Co7La12Sc (R-3) / r²SCAN / ΔE_hull: 122 meV per atom / atomization energy per atom: 4.18 eV/atom / electronic density of states at the Fermi level N(E_F): 0.89 per eV per atom / unrenormalized Sommerfeld coefficient γ_0: 42.0 mJ/(mol K²) / volumetric mass density: 6.31 g/cc
IrZn2 (I4/mmm) / r²SCAN / ΔE_hull: 68 meV per atom / atomization energy per atom: 3.58 eV/atom / electronic density of states at the Fermi level N(E_F): 0.23 per eV per atom / unrenormalized Sommerfeld coefficient γ_0: 1.62 mJ/(mol K²) / volumetric mass density: 13.15 g/cc / ΔE_f with SOC: -0.210 eV/atom